Within AM05, Hf2FeCoAl8 (I4/mmm) is found to have a unit-cell volume (24 atoms) of 358.7 Å³.
Within DFT-LDA, tetragonal Sn$_3$PbSeS$_3$ (P4/mmm) is found to have a volume of the unit cell (Z = 1) of 192.6 Å³.
Fe2P-type Pt$_2$Ge (P$\bar{6}$2m) was studied in HSE06 hybrid DFT, where its unit cell volume equals 137.6 Å³ and its number of formula units Z equals 3.
tetragonal Ca$_3$MgSc$_2$Ag$_6$ (I4mm) was studied in r²SCAN+D3(BJ)-ATM, where its conventional cell volume equals 520.7 Å³ and its number of atoms in the cell equals 24.
Within HSE06+D3, Sb4As2TeS3 (Cm) is found to have a unit cell volume of 514.5 Å³ and a number of formula units Z of 2.
Within r2SCAN meta-GGA, rhombohedral InGa$_4$P$_5$ (R3m) is found to have a unit cell volume (hexagonal axes) of 639.5 Å³ and a number of formula units Z of 3.
Within r2SCAN meta-GGA, rhombohedral Lu$_2$O$_3$ (R3m) is found to have a unit cell volume (hexagonal axes) of 212.6 Å³, a number of formula units Z of 3 and a volume per atom of 14.17 Å³.
Within r²SCAN+rVV10, triclinic Fe$_2$O$_3$(OH) (P$\bar{1}$) is found to have a volume of the unit cell (14 atoms) of 129.9 Å³.
tetragonal MoRh (P4/mmm) was studied in HSE06 hybrid DFT, where its cell volume (Z = 1) equals 28.47 Å³.
Within DFT (PBEsol), orthorhombic KNb$_2$O$_4$ (Pmmn) is found to have a conventional cell volume of 400.7 Å³ and a number of atoms in the cell of 28.
Within rev-vdW-DF2, rhombohedral Si$_2$C$_3$ (R3m) is found to have a volume of the unit cell (hexagonal axes, Z = 6) of 298.8 Å³ and a volume per atom of 9.959 Å³.
Within r2SCAN meta-GGA, monoclinic V$_4$Rh$_3$Ir$_2$ (C2/m) is found to have a unit cell volume (18 atoms) of 245.3 Å³.
Within r2SCAN meta-GGA, tetragonal HfVSi (I4/mmm) is found to have a cell volume V of 191.0 Å³ and a number of atoms in the cell of 12.
Within DFT (PBEsol), orthorhombic PdAu$_2$Ga (Fmmm) is found to have a unit-cell volume (Z = 8) of 508.0 Å³.
rhombohedral IrCo$_3$Si$_4$ (R3) was studied in DFT (PBE), where its unit cell volume (hexagonal axes) equals 279.1 Å³ and its number of formula units Z equals 3.
monoclinic Sn$_8$S$_3$Se$_3$Te$_2$ (Pm) was studied in optB88-vdW, where its cell volume V equals 487.8 Å³ and its number of formula units Z equals 1.
orthorhombic MnFe$_3$PdNi$_3$ (Imm2) was studied in DFT (PBEsol), where its cell volume V equals 184.9 Å³, its number of formula units Z equals 2 and its volume per atom equals 11.56 Å³.
Within vdW-DF-cx, L12 ScAl$_3$ is found to have a cell volume of 68.16 Å³, a number of atoms in the cell of 4 and a volume per atom of 17.04 Å³.
Within r²SCAN+D3(BJ), orthorhombic ScOBr (Pmmn) is found to have a unit cell volume (6 atoms) of 121.0 Å³ and a volume per atom of 20.17 Å³.
Within r²SCAN+rVV10, hexagonal VSnAs$_2$ (P6$_3$/mmc) is found to have a conventional cell volume (8 atoms) of 157.0 Å³ and a volume per atom of 19.63 Å³.
Ge5STe4 (R-3m) was studied in r2SCAN meta-GGA, where its unit cell volume (hexagonal axes) equals 752.1 Å³, its number of formula units Z equals 3 and its volume per atom equals 25.07 Å³.
Within DFT (PBEsol), cubic NbAs$_2$ (Pa$\bar{3}$) is found to have a cell volume V of 249.1 Å³ and a number of atoms in the cell of 12.
rhombohedral CaMg$_4$Sc (R3m) was studied in PBE+U, where its volume of the conventional unit cell (hexagonal axes) equals 462.6 Å³ and its number of atoms in the cell equals 18.
Within AM05, hexagonal KAuI$_2$ (P6$_3$/mmc) is found to have a cell volume V of 462.4 Å³ and a number of atoms in the cell of 8.